First-principles data

When YHf (space group #187) is calculated with r2SCAN meta-GGA, the lightness (L*) is 80, the CIELAB a* is -1, the CIELAB b* is 0.00 and the CIE 1976 a,b chroma is 1.